- TaCoNiAl5 (Pmm2, no. 25): SOGGA11 volume 14.6 Å³ per atom
- ScNiZn4 (Pmma, no. 51): r2SCAN quadrupole coupling size (Ni) 14.8 MHz, highest NQR line (Ni) 7.39 MHz
- SrRuGe3 (I4mm, no. 107): r2SCAN mean Bader charge (Sr) 1.39 e, mean Bader charge (Ru) -0.73 e, mean Bader charge (Ge) -0.22 e
- ZnO, Ar migration by the interstitial mechanism, wurtzite, charge 0: HSE06 (remark: this method missed its lab check) migration barrier (within the (0 0 1) plane) 0.65 eV
- Ca2AuN (Cmcm, no. 63), point defect v_{Au}^0, Au-rich: r2SCAN unrelaxed formation energy 0.90 eV, change of net moment 0.0 μB
- Rb2LiAlBi2 (Ibam, no. 72): r²SCAN+rVV10 calculated band gap 1.02 eV
- tin monoxide (SnO) (Cmce, no. 64), (110) slab, terminated by O over Sn, pattern: 1 of 2 that end so, from the bulk band edges: r²SCAN+rVV10 surface ionization energy 5.05 eV [experimental value: SnO (P4/nmm): surface ionisation energy = 4.65 eV (film, p-type, measured in air, photoelectron spectroscopy in air)]
- Cu3Cr8SnS16 (R3m, no. 160): r2SCAN magnetisation 0.54 T, spin polarisation at Fermi level 94 %
- RbAmSe4 (P4/nbm): r²SCAN+rVV10 states at the Fermi level 0.35 per eV per atom
- C4H5N3Se (P-1), at 4.5 GPa: PET-OMat-S+D3(BJ) (machine-learned potential) volume 8.9 Å³ per atom
- Ba2Zn(P3O9)2(O2)5 (C2/c, no. 15): r2SCAN electrons per atom (filled shells, O 2p) 4.6, band centre from the valence band top (filled shells, O 2p) -3.63 eV
- bismuth trifluoride (BiF3) (Imm2, no. 44): r²SCAN+rVV10 shifted to the HSE06 gap refractive index at long wavelengths 1.80, electronic permittivity 3.24, refractive index at 589 nm 1.83, birefringence at long wavelengths 0.068, birefringence at 589 nm 0.070, Abbe number 43 [experimental value: BiF3 (phase not stated): refractive index = 1.74 (at 589 nm)]
- CdBeTe2 (Pna21): r²SCAN+rVV10 highest phonon frequency 466 cm-1, highest longitudinal phonon frequency at gamma 465 cm-1, mean phonon frequency 186 cm-1, Debye temperature of the mean phonon frequency 356 K, widest phonon gap 235 cm-1, zero point energy 34.5 meV/atom
- CaRuIrSi2 (I-4m2): r2SCAN states at Fermi level with spin-orbit coupling 0.50 per eV per atom, cohesive energy with spin-orbit coupling 5.69 eV/atom
- Rb2NaHoF6 (Fm-3m, no. 225): r2SCAN bulk modulus 42 GPa
- SmOsSi3 (I4mm, no. 107): r2SCAN shear modulus 66.7 GPa, Young's modulus 171 GPa, Poisson ratio 0.28, density 8.03 g/cm³, hydrostatic bulk modulus 132 GPa, universal anisotropy index 0.01
- Ca3(BO3)P (P6_3/mmc, no. 194), free carriers (electrons): r²SCAN with spin–orbit coupling Seebeck coefficient at 600 K (doping 1e+18 per cm³) -716 μV/K, Seebeck coefficient at 600 K (doping 1e+19 per cm³) -518 μV/K, Seebeck coefficient at 600 K (doping 1e+20 per cm³) -323 μV/K, Seebeck coefficient at 600 K (doping 1e+21 per cm³) -149 μV/K
- RbPaNb2O8 (P-3m1, no. 164): r2SCAN field gradient Vzz (Nb) -1.00 ×10²¹ V/m², field gradient's asymmetry (Nb) 0.00, quadrupole coupling size (Nb) 7.76 MHz, highest NQR line (Nb) 1.29 MHz
- CaCo6As4 (P-6m2, no. 187): r2SCAN field gradient Vzz (Ca) -1.39 ×10²¹ V/m², field gradient's asymmetry (Ca) 0.15, quadrupole coupling size (Ca) 1.38 MHz, highest NQR line (Ca) 0.294 MHz
- Cu2Al2S3Te (C2, no. 5), +0.75% biaxial strain in the (100) plane: PBEsol (remark: doubtful) static permittivity 10.0
- Ba3WO6 (I41/a): r²SCAN+U volume 16.3 Å³ per atom
- NiPdGa2 (P2_1, no. 4): r2SCAN elastic constant (C46) 6.5 GPa
- Na2Mg(SO3)2·2H2O (P-1, no. 2): r²SCAN with spin–orbit coupling valence spin splitting 0.00 meV, valence spin splitting coefficient α 0.00 eV Å, conduction spin splitting 0.00 meV, conduction spin splitting coefficient α 0.00 eV Å
- Ti4Mn (I4/m, no. 87): r2SCAN nearest neighbours (Ti–Mn) 2.54 Å